Calculated properties

fcc Ag(111) on grossite CaAl4O7(11-1) by r²SCAN+rVV10 -> minimum distance across the interface d_min 2.29 Å
KAgThCl6 (space group P-31c) by r²SCAN+rVV10 -> computed energy gap 3.94 eV
Ruddlesden–Popper SrTb2Fe2O7 by r²SCAN+U+rVV10 -> K_0 171 GPa
Ti6MoZn5 (space group Cmmm) by DFT-r2SCAN -> mean atomic volume 15.4 A^3/atom
Sc3IrGa3Ge2 (space group P-62m), (11-20) surface, ending in Ga over 2 Sc and, on the other side, ending in 2 Ga over IrGe2 by DFT-r2SCAN -> averaged surface energy E_surf 1.23 J m-2, average isotropic surface stress (positive = tensile) 1.1 N/m
CdSb2 (space group I4122), -0.75% biaxial strain in the (110) plane by MACE-MPA-0 (machine-learned potential) -> minimum optical phonon frequency ω_min at the Γ point (imaginary modes negative) 28.49 1/cm
tetragonal TaMoN(001) on cubic V3Si(100) by r²SCAN+rVV10 -> interfacial work of separation 2.52 J m-2, minimum distance across the interface d_min 2.14 Å, contact potential difference Φ(film) − Φ(substrate) -1.76 eV
Ca2Ru2GeSi (space group P4mm) by DFT-r2SCAN -> K_0 72 GPa
ordered InP0.5As0.5 (space group P3m1), neutral missing In atom (v_In), 36-atom cell by DFT-PBEsol -> N(E) within ~0.4 eV of E_F 0.420 states/eV per atom
La2PdPtO6 (space group C2/m) by r²SCAN shifted to the HSE06 gap -> long-wavelength index of refraction 2.44, electronic dielectric constant 5.97, 589 nm refractive index 2.58, long-wavelength birefringence 0.116, birefringence (λ = 589 nm) 0.161, photon energy hν at the 1 per micron onset of direct absorption 3.12 eV
Ti3MoN2 (space group Imma), on the lattice of HfTi3N2 by DFT-r2SCAN -> minimum optical phonon frequency ω_min at the Γ point (imaginary modes negative) 26.38 1/cm
Zr2Pt2Ag (space group P4/mbm) by DFT-r2SCAN -> imaginary part of the interband dielectric function at 0.5 eV 65, imaginary part of the interband dielectric function at 0.75 eV 47, imaginary part of the interband dielectric function at 1 eV 29, imaginary part of the interband dielectric function at 1.25 eV 23, imaginary part of the interband dielectric function at 1.5 eV 19, imaginary part of the interband dielectric function at 2 eV 15
YScRh2Ga4 (space group Amm2) by DFT-r2SCAN -> average Y Bader charge 1.69 e, average Sc Bader charge 1.60 e, average Rh Bader charge -1.33 e, average Ga Bader charge -0.16 e
Mg5Ir4Sn (space group C2/m) by DFT-r2SCAN -> iridium 5d occupation number per atom 8.6, Ir 5d-band center vs. E_F (occupied states) -2.38 eV, tin 5s occupation number per atom 1.4, Sn 5s-band center vs. E_F (occupied states) -8.74 eV, tin 5p occupation number per atom 3.2, Sn 5p-band center vs. E_F (occupied states) -4.33 eV
Ag2AlAsSe4 (space group I-4) by DFT-HSE06 -> computed smallest direct gap 1.74 eV, bandgap calculated with spin–orbit coupling (SOC) 1.43 eV
Ba3Sc2S6 (space group I4/mmm), electrons by HSE06 + spin-orbit coupling -> thermoelectric power at 300 K and a carrier density of 1e+18 cm⁻³ -518 μV K⁻¹, thermoelectric power at 300 K and a carrier density of 1e+19 cm⁻³ -319 μV K⁻¹, thermoelectric power at 300 K and a carrier density of 1e+20 cm⁻³ -125 μV K⁻¹, thermoelectric power at 300 K and a carrier density of 1e+21 cm⁻³ -19 μV K⁻¹